compound  space group  measured  theory  remark  result
K2SrNpF8  Pmmm  -  HSE06  -  calculated least direct gap 3.99 eV
O3-type CrNaS2  -  -  GW (G₀W₀@r²SCAN)  -  calculated least direct gap 2.75 eV; calculated band gap with spin-orbit coupling 2.75 eV; distance between the two spins' valence tops 0.40 eV; distance between the two spins' conduction bottoms 0.13 eV; quasiparticle weight at valence top 0.69; quasiparticle weight at conduction bottom 0.69
rhombohedral MoY6O12  R-3, #148  -  HSE06  -  calculated least direct gap 3.71 eV; calculated band gap with spin-orbit coupling 3.64 eV
monoclinic At2Br  C2, #5  -  HSE06  -  calculated least direct gap 1.55 eV; calculated band gap with spin-orbit coupling 1.05 eV; calculated least direct gap with spin-orbit coupling 1.13 eV
A-site-ordered perovskite V4Cu3NaO12  -  -  HSE06  -  calculated least direct gap 1.25 eV
tetragonal RhFr4O5  I4, #79  -  HSE06  -  calculated least direct gap 2.11 eV
cubic CsFeC3N3  Fm-3m, #225  -  r²SCAN  -  calculated least direct gap 2.81 eV
Ca2Ga(CN3)(CN2)  P1  -  r²SCAN  -  calculated least direct gap 3.37 eV
alpha-PbF2  -  PbF2 (CaF2 type, Fm-3m): band gap = 5.0 eV (approximate); PbF2 (phase not stated): band gap = 5.8 eV (300 K)  HSE06  -  calculated least direct gap 5.83 eV; calculated band gap with spin-orbit coupling 5.20 eV; calculated least direct gap with spin-orbit coupling 5.46 eV
GdBiCr2O6  Pmn21  -  HSE06  -  calculated least direct gap 4.14 eV; calculated band gap with spin-orbit coupling 3.52 eV
monoclinic PaErCa2Sb4  P2/m, #10  -  HSE06  4f levels left out  calculated least direct gap 0.38 eV
Ruddlesden-Popper SnBa2O4  I4/mmm, #139  -  r²SCAN  -  calculated least direct gap 3.69 eV
orthorhombic HgMg4S5  Cmc21, #36  -  HSE06  -  calculated least direct gap 3.33 eV; calculated band gap with spin-orbit coupling 3.31 eV; density 3.26 g/cm³; energy above competing phases 13 meV/atom
monoclinic C16H14CuO6  P21/c, #14  -  HSE06  -  calculated least direct gap 3.53 eV
CsSeO3F  P21/c  -  HSE06  -  calculated least direct gap 5.81 eV; calculated band gap with spin-orbit coupling 5.81 eV
As4Te3S3  Pmc21  -  HSE06+D3  -  calculated least direct gap 0.43 eV; calculated band gap with spin-orbit coupling 0.28 eV; density 5.55 g/cm³; energy above competing phases 87 meV/atom
cotunnite-type SrH2  Pnma  -  HSE06  -  calculated least direct gap 4.91 eV
monoclinic Tl2SiS3  C2/m, #12  Tl2SiS3 (P-1): band gap = 2.6 eV  HSE06  -  calculated least direct gap 2.52 eV; calculated band gap with spin-orbit coupling 2.35 eV; calculated least direct gap with spin-orbit coupling 2.36 eV
monoclinic Ti2Sc2O7  C2/m, #12  -  HSE06  -  calculated least direct gap 5.57 eV
monoclinic Rh2FeNa3O6  C2/m, #12  -  r²SCAN+U  -  calculated least direct gap 1.72 eV
YNb3S6  P6322  -  HSE06  -  calculated least direct gap 1.58 eV
Mg2TeO5  C2/c  -  HSE06  -  calculated least direct gap 4.56 eV
rhombohedral Ir2CaSr7O12  R32, #155  -  HSE06  -  calculated least direct gap 1.42 eV
triclinic AuSbF6  P-1, #2  -  HSE06  -  calculated least direct gap 3.11 eV